Calculated properties

compound; space group; functional; result
Ba2F5; Ibam; DFT-PBEsol; "unit cell volume 458.9 Å³; number of formula units Z 4"
CrTl₂K₂Cl₆; C2/m; r2SCAN+U+rVV10; "unit cell volume 659.3 Å³; number of atoms in the cell 22"
MgZnSi2N4; I-4; DFT-HSE06; "unit-cell volume (16 atoms) 166.1 Å³; volume per atom 10.38 Å³"
YLaO₃; P3m1; DFT-PBEsol; "unit cell volume 73.63 Å³; number of atoms in the cell 5; volume per atom 14.73 Å³"
Be₂TiGe; I4/mmm; DFT-r2SCAN; "volume of the conventional unit cell 195.0 Å³; number of atoms in the cell 16"
PTeO₃F₃; Cc; DFT-r2SCAN; "unit cell volume 469.1 Å³; number of formula units Z 4; volume per atom 14.66 Å³"
S₆As₄O₆; R3̄m; HSE06+D3; "unit cell volume (hexagonal axes) 1826 Å³; number of formula units Z 6"
CdB₂SiO₆; R3̄; SCAN+rVV10; conventional cell volume (hexagonal axes, Z = 3) 271.6 Å³
AlNiPdHf; P6₃mc; r2SCAN+SOC; "volume of the unit cell 124.3 Å³; number of atoms in the cell 8"
MgSrBaTeO₆; F4̄3m; DFT-PBE; "cell volume 534.6 Å³; number of atoms in the cell 40; volume per atom 13.37 Å³"
GaP; -; DFT-PBE; "unit cell volume 170.4 Å³; number of formula units Z 4"
Cu₅Rb₃O₄; P2₁/c; r2SCAN+U; conventional cell volume (Z = 4) 992.6 Å³
Zn₂PBr; P6̄m2; SevenNet-0 (machine-learned potential); "unit cell volume 90.87 Å³; number of atoms in the cell 4"
HoNiGa; Pnma; DFT-PBE; "cell volume (12 atoms) 213.1 Å³; volume per atom 17.76 Å³"
CsTi3W4Si14N28; P-6; DFT-r2SCAN; "unit-cell volume (50 atoms) 663.0 Å³; volume per atom 13.26 Å³"
GaBNAs; P3m1; DFT-HSE06; volume of the unit cell (Z = 1) 50.78 Å³